Computed values

Cu1 Ga1 S3 Zn1 in C222, orthorhombic | r2SCAN meta-GGA | relative mass taken up as O2 in the first step: 4.1 %